Simulation summary

LaSc2Au4Zn (space group R-3m)
functional: DFT-r2SCAN
N(E_F) with SOC: 0.57 per eV per atom

La2Au3Sn6 (space group Cmcm)
functional: DFT-r2SCAN
N(E_F) with SOC: 0.39 per eV per atom

LaMg6Sn6 (space group Immm)
functional: DFT-r2SCAN
N(E_F) with SOC: 0.34 per eV per atom

FePtSb4 (space group P2/m)
functional: DFT-r2SCAN
N(E_F) with SOC: 0.23 per eV per atom

ZrIr6Zn5 (space group Cmmm)
functional: DFT-r2SCAN
N(E_F) with SOC: 0.40 per eV per atom
atomization energy per atom with SOC: 4.64 eV/atom

BaSbAs2 (space group C2/m)
functional: r2SCAN+rVV10
N(E_F) with SOC: 0.06 per eV per atom

Zr5W (space group Cm)
functional: DFT-r2SCAN
N(E_F) with SOC: 1.16 per eV per atom
atomization energy per atom with SOC: 5.82 eV/atom

PrPt5 (space group P6/mmm)
functional: DFT-r2SCAN
N(E_F) with SOC: 0.65 per eV per atom

Tm3Ir3Ga8 (space group Immm)
functional: DFT-r2SCAN
N(E_F) with SOC: 0.42 per eV per atom

Tl2AgHg2Br8 (space group C2/m)
functional: r2SCAN+rVV10
N(E_F) with SOC: 0.14 per eV per atom

La3U2Tc4 (space group C2/m)
functional: DFT-r2SCAN
N(E_F) with SOC: 1.00 per eV per atom

AgAuTe4 (space group P2/c)
functional: r2SCAN+rVV10
N(E_F) with SOC: 0.04 per eV per atom

LaPt4GaAl2 (space group R-3m)
functional: DFT-r2SCAN
N(E_F) with SOC: 0.24 per eV per atom

Nb3VTe6 (space group P6322)
functional: r2SCAN+rVV10
N(E_F) with SOC: 0.15 per eV per atom

Y8Ge3Te5 (space group R-3m)
functional: r2SCAN+rVV10
N(E_F) with SOC: 0.26 per eV per atom

Sr2CuAtO6 (space group C2/m)
functional: DFT-r2SCAN
N(E_F) with SOC: 0.16 per eV per atom

Y4RuAu (space group C2/c)
functional: DFT-r2SCAN
N(E_F) with SOC: 0.86 per eV per atom

Ti4SnC2S (space group P-6m2)
functional: DFT-r2SCAN
N(E_F) with SOC: 0.45 per eV per atom

LaBi2 (space group Cmmm)
functional: r2SCAN+rVV10
N(E_F) with SOC: 0.45 per eV per atom

Ca2MnPt4Ga3 (space group P-4m2)
functional: DFT-r2SCAN
N(E_F) with SOC: 0.36 per eV per atom

Ti10Sb6P (space group P-31m)
functional: DFT-r2SCAN
N(E_F) with SOC: 0.59 per eV per atom

Sr2ZnSn3 (space group P63/mmc)
functional: DFT-r2SCAN
N(E_F) with SOC: 0.08 per eV per atom

LaPt5Sb (space group R-3)
functional: DFT-r2SCAN
N(E_F) with SOC: 0.45 per eV per atom

Sc2HfZr (space group Pmm2)
functional: DFT-r2SCAN
N(E_F) with SOC: 1.23 per eV per atom
atomization energy per atom with SOC: 4.84 eV/atom

Li6Tl3In (space group P21/m)
functional: DFT-r2SCAN
N(E_F) with SOC: 0.29 per eV per atom

Cu3Au6Ga2 (space group P-1)
functional: DFT-r2SCAN
N(E_F) with SOC: 0.28 per eV per atom

HfTa3Mn4 (space group P4/mmm)
functional: DFT-r2SCAN
N(E_F) with SOC: 0.59 per eV per atom
atomization energy per atom with SOC: 5.29 eV/atom

Ta2Nb3Ru (space group Cmmm)
functional: DFT-r2SCAN
N(E_F) with SOC: 0.65 per eV per atom
atomization energy per atom with SOC: 6.87 eV/atom

GaBi (space group P4/nmm)
functional: r2SCAN+rVV10
N(E_F) with SOC: 0.36 per eV per atom

La6BiSb2Se3 (space group C2/m)
functional: r2SCAN+rVV10
N(E_F) with SOC: 0.45 per eV per atom

Zn2Ga6Sn (space group P4/mmm)
functional: DFT-r2SCAN
N(E_F) with SOC: 0.32 per eV per atom

Ru2GaSn (space group P4/mmm)
functional: DFT-r2SCAN
N(E_F) with SOC: 0.36 per eV per atom